Calculated properties

Formula  Symmetry  Method  max. k_t² [%]  Piezoelectric charge coefficient d_33 along the direction of its maximum [pC/N]  Piezoelectric coefficient e_33 along the direction of its maximum [C m⁻²]  Highest e31,f of a substrate-clamped film [C m⁻²]  g_33,max [mV m/N]  max. harvester FoM e31,f²/ε [GPa]
barium dititanate  C2  r²SCAN  4.6  9.9  1.65  0.66  37.7  1.7
ScAsO3  R3m  r²SCAN  7.4  13.4  0.98  0.69  138.4  5.3